DFT results

## Ru$_{2}$Sr$_{2}$Ge$_{2}$N in C2/m
DFT (r2SCAN) results
E_above_hull: 0.0 meV/atom
cohesive energy of the solid: 4.74 eV atom⁻¹
D(E$_{F}$): 0.40 per eV per atom
unrenormalised electronic heat capacity coefficient: 6.51 mJ/(mol K²)
crystallographic density D$_{x}$: 6.32 g cm⁻³

## Ga$_{2}$CoTa in P4/mmm
DFT (r2SCAN) results
E_above_hull: 109 meV/atom
cohesive energy of the solid: 4.78 eV atom⁻¹
D(E$_{F}$): 0.34 per eV per atom
unrenormalised electronic heat capacity coefficient: 3.24 mJ/(mol K²)
crystallographic density D$_{x}$: 11.32 g cm⁻³
ΔE$_{f}$ with SOC: -0.185 eV atom⁻¹

## Pd$_{2}$Rh$_{7}$Y$_{3}$ in R$\bar{3}$m
DFT (r2SCAN) results
E_above_hull: 29 meV/atom
cohesive energy of the solid: 5.52 eV atom⁻¹
D(E$_{F}$): 0.73 per eV per atom
unrenormalised electronic heat capacity coefficient: 20.5 mJ/(mol K²)
crystallographic density D$_{x}$: 9.61 g cm⁻³

## Zn$_{2}$RuZr$_{3}$ in P4/mmm
PBEsol+DMFT results
electronic specific heat coefficient: 5.298 mJ/(mol K²)